First-principles data

monoclinic Zr₂TiNi₂Pd₂As₄ in #6 by r²SCAN => states at the Fermi level 0.20 per eV per atom